When rhombohedral Al5ScMg2Te5S6 (space group R-3m, No. 166) is calculated with HSE06+D3, the calculated band gap is 2.70 eV.